Calculated properties

Within r2SCAN+rVV10 with HSE06 band edges, R3m ZrCl2(0001) on P21/c NdS2(100) (remark: 4f levels left out) is found to have an E$_v$(ZrCl$_2$) - E$_v$(NdS$_2$) of 1.06 eV and an E$_c$(ZrCl$_2$) - E$_c$(NdS$_2$) of 1.41 eV.
Within r2SCAN+rVV10 with HSE06 band edges, the tetragonal AlGaAs$_2$(100) [zincblende (110)]/cubic CsPbCl$_3$(110) interface, coincidence cell 2 is found to have an E$_v$(AlGaAs$_2$) - E$_v$(CsPbCl$_3$) of 0.487 eV and an E$_c$(AlGaAs$_2$) - E$_c$(CsPbCl$_3$) of 0.685 eV.
Within r2SCAN+rVV10 with HSE06 band edges, the rhombohedral Ga$_2$O$_3$(0001)/rhombohedral InF$_3$(0001) interface is found to have an E$_v$(Ga$_2$O$_3$) - E$_v$(InF$_3$) of 2.76 eV and an E$_c$(Ga$_2$O$_3$) - E$_c$(InF$_3$) of 0.96 eV.
R-3m KLaTe2(0001) on R-3 La4Ti3O12(0001) was studied in r2SCAN+rVV10 with HSE06 band edges, where its E$_v$(KLaTe$_2$) - E$_v$(La$_4$Ti$_3$O$_{12}$) equals 2.30 eV and its E$_c$(KLaTe$_2$) - E$_c$(La$_4$Ti$_3$O$_{12}$) equals -0.239 eV.
the rhombohedral KPrS$_2$(10-14)/tetragonal CuInSe$_2$(110) interface was studied in r2SCAN+rVV10 with HSE06 band edges (remark: 4f levels left out), where its E$_v$(KPrS$_2$) - E$_v$(CuInSe$_2$) equals -1.05 eV and its E$_c$(KPrS$_2$) - E$_c$(CuInSe$_2$) equals 1.29 eV.
the tetragonal ScPO$_4$(100)/rhombohedral GeTe(11-20) interface was studied in r2SCAN+rVV10 with HSE06 band edges, where its E$_v$(ScPO$_4$) - E$_v$(GeTe) equals -4.31 eV and its E$_c$(ScPO$_4$) - E$_c$(GeTe) equals 1.69 eV.
Within r2SCAN+rVV10 with HSE06 band edges, Cmc21 Ag5SbS4(010) on P4mm BaTiO3(210) is found to have an E$_v$(Ag$_5$SbS$_4$) - E$_v$(BaTiO$_3$) of 1.95 eV and an E$_c$(Ag$_5$SbS$_4$) - E$_c$(BaTiO$_3$) of 0.145 eV.
P63/mmc MoSe2(0001) on I4/mmm Sr2TiO4(001) was studied in r2SCAN+rVV10 with HSE06 band edges, where its E$_v$(MoSe$_2$) - E$_v$(Sr$_2$TiO$_4$) equals 0.18 eV and its E$_c$(MoSe$_2$) - E$_c$(Sr$_2$TiO$_4$) equals -1.95 eV.
Within r2SCAN+rVV10 with HSE06 band edges, the orthorhombic Y$_3$GaO$_6$(110)/rhombohedral CdCN$_2$(01-12) interface is found to have an E$_v$(Y$_3$GaO$_6$) - E$_v$(CdCN$_2$) of -1.31 eV and an E$_c$(Y$_3$GaO$_6$) - E$_c$(CdCN$_2$) of 0.523 eV.
the hexagonal CdSe(10-10)/tetragonal HgCdTe$_2$(100) [zincblende (110)] interface was studied in r2SCAN+rVV10 with HSE06 band edges, where its E$_v$(CdSe) - E$_v$(HgCdTe$_2$) equals -0.65 eV and its E$_c$(CdSe) - E$_c$(HgCdTe$_2$) equals 0.38 eV.
the tetragonal AlInP$_2$(112) [zincblende (110)]/columbite CaNb$_2$O$_6$(100) interface was studied in r2SCAN+rVV10 with HSE06 band edges, where its E$_v$(AlInP$_2$) - E$_v$(CaNb$_2$O$_6$) equals 2.08 eV and its E$_c$(AlInP$_2$) - E$_c$(CaNb$_2$O$_6$) equals -1.01 eV.
Within r2SCAN+rVV10 with HSE06 band edges, P42/mnm TiO2(100) on P63/mmc MoSe2(0001), fit 2 is found to have an E$_v$(TiO$_2$) - E$_v$(MoSe$_2$) of -2.67 eV and an E$_c$(TiO$_2$) - E$_c$(MoSe$_2$) of -0.701 eV.
Within r2SCAN+rVV10 with HSE06 band edges, Cmm2 V2MoO8(010) on R-3m RbTmS2(10-14) (remark: 4f levels left out) is found to have an E$_v$(V$_2$MoO$_8$) - E$_v$(RbTmS$_2$) of -1.56 eV and an E$_c$(V$_2$MoO$_8$) - E$_c$(RbTmS$_2$) of -2.80 eV.
the tetragonal CuGaSe$_2$(103)/tetragonal AgAlS$_2$(103) interface was studied in r2SCAN+rVV10 (remark: not checked against measurements), where its E$_v$(CuGaSe$_2$) - E$_v$(AgAlS$_2$) equals 1.23 eV and its E$_c$(CuGaSe$_2$) - E$_c$(AgAlS$_2$) equals -0.71 eV.
the cubic CsPbBr$_3$(100)/monoclinic Ga$_2$O$_3$(100) interface was studied in r2SCAN+rVV10 with HSE06 band edges, where its E$_v$(CsPbBr$_3$) - E$_v$(Ga$_2$O$_3$) equals 2.86 eV and its E$_c$(CsPbBr$_3$) - E$_c$(Ga$_2$O$_3$) equals -0.281 eV.
Within r2SCAN+rVV10 with HSE06 band edges, the rhombohedral SnSb$_2$Te$_4$(0001)/cubic Si(110) interface, coincidence cell 3 is found to have an E$_v$(SnSb$_2$Te$_4$) - E$_v$(Si) of 0.501 eV and an E$_c$(SnSb$_2$Te$_4$) - E$_c$(Si) of -0.396 eV.
the monoclinic TiS$_3$(001)/tetragonal CsN$_3$(101) interface was studied in r2SCAN+rVV10 with HSE06 band edges, where its E$_v$(TiS$_3$) - E$_v$(CsN$_3$) equals 0.42 eV and its E$_c$(TiS$_3$) - E$_c$(CsN$_3$) equals -3.90 eV.
the tetragonal WO$_3$(001)/pyrochlore La$_2$Sn$_2$O$_7$(100) interface was studied in r2SCAN+rVV10 with HSE06 band edges, where its E$_v$(WO$_3$) - E$_v$(La$_2$Sn$_2$O$_7$) equals 0.39 eV and its E$_c$(WO$_3$) - E$_c$(La$_2$Sn$_2$O$_7$) equals -2.39 eV.
the cubic Si(100)/tetragonal BiOF(001) interface was studied in r2SCAN+rVV10 with HSE06 band edges, where its E$_v$(Si) - E$_v$(BiOF) equals 3.78 eV.
Within r2SCAN+rVV10 with HSE06 band edges, the cubic SiGe(110)/tetragonal CuGaSe$_2$(110) interface (remark: not checked against measurements) is found to have an E$_v$(SiGe) - E$_v$(CuGaSe$_2$) of 0.71 eV.
P4/nmm BaZrN2(001) on P42/mnm TiO2(100) was studied in r2SCAN+rVV10 with HSE06 band edges, where its E$_v$(BaZrN$_2$) - E$_v$(TiO$_2$) equals 2.70 eV and its E$_c$(BaZrN$_2$) - E$_c$(TiO$_2$) equals 1.31 eV.
the cubic CdTe(110)/rhombohedral Al$_2$O$_3$(01-12) interface was studied in r2SCAN+rVV10 with HSE06 band edges, where its E$_v$(CdTe) - E$_v$(Al$_2$O$_3$) equals 3.09 eV and its E$_c$(CdTe) - E$_c$(Al$_2$O$_3$) equals -3.81 eV.
the zinc-blende AlSb(110)/cubic InP(110) interface was studied in r2SCAN+rVV10 with HSE06 band edges, where its E$_v$(AlSb) - E$_v$(InP) equals 0.74 eV and its E$_c$(AlSb) - E$_c$(InP) equals 0.91 eV.
Fm-3m ZrO2(111) on P-3m1 SnS2(0001), fit 2 was studied in r2SCAN+rVV10 with HSE06 band edges, where its E$_v$(ZrO$_2$) - E$_v$(SnS$_2$) equals -0.356 eV and its E$_c$(ZrO$_2$) - E$_c$(SnS$_2$) equals 2.36 eV.
Within r2SCAN+rVV10 with HSE06 band edges, F-43m BN(110) on I4/mmm La2O2Te(103) is found to have an E$_v$(BN) - E$_v$(La$_2$O$_2$Te) of -2.76 eV and an E$_c$(BN) - E$_c$(La$_2$O$_2$Te) of 0.41 eV.
the rock-salt MgO(100)/zircon-type HfSiO$_4$(110) interface was studied in r2SCAN+rVV10 with HSE06 band edges, where its E$_v$(MgO) - E$_v$(HfSiO$_4$) equals 1.79 eV and its E$_c$(MgO) - E$_c$(HfSiO$_4$) equals 1.19 eV.
the tetragonal CuInSe$_2$(103)/tetragonal AgInS$_2$(103) interface, coincidence cell 3 was studied in r2SCAN+rVV10 with dielectric-dependent hybrid r2SCAN band edges (remark: not checked against measurements), where its E$_v$(CuInSe$_2$) - E$_v$(AgInS$_2$) equals 0.73 eV and its E$_c$(CuInSe$_2$) - E$_c$(AgInS$_2$) equals -0.25 eV.
the monoclinic HgCdO$_2$(11-1)/cubic GaAs(110) interface was studied in r2SCAN+rVV10 with HSE06 band edges, where its E$_v$(HgCdO$_2$) - E$_v$(GaAs) equals -1.40 eV and its E$_c$(HgCdO$_2$) - E$_c$(GaAs) equals -0.859 eV.
Within r2SCAN+rVV10 with HSE06 band edges, the cubic ZnSe(110)/cubic Li$_2$S(110) interface, coincidence cell 2 is found to have an E$_v$(ZnSe) - E$_v$(Li$_2$S) of 0.925 eV and an E$_c$(ZnSe) - E$_c$(Li$_2$S) of -1.06 eV.
the tetragonal Ba$_3$In$_2$O$_6$(001)/hexagonal LaSeF(10-14) interface, coincidence cell 2 was studied in r2SCAN+rVV10 with HSE06 band edges, where its E$_v$(Ba$_3$In$_2$O$_6$) - E$_v$(LaSeF) equals -1.19 eV and its E$_c$(Ba$_3$In$_2$O$_6$) - E$_c$(LaSeF) equals -1.52 eV.
the α-ThSiO$_4$(100)/tetragonal CuGaS$_2$(101) interface was studied in r2SCAN+rVV10 with HSE06 band edges, where its E$_v$(ThSiO$_4$) - E$_v$(CuGaS$_2$) equals -3.05 eV and its E$_c$(ThSiO$_4$) - E$_c$(CuGaS$_2$) equals 1.57 eV.
the tetragonal PdS(110)/cubic Mg$_2$Sn(110) interface was studied in r2SCAN+rVV10 with HSE06 band edges, where its E$_v$(PdS) - E$_v$(Mg$_2$Sn) equals -0.95 eV and its E$_c$(PdS) - E$_c$(Mg$_2$Sn) equals -0.11 eV.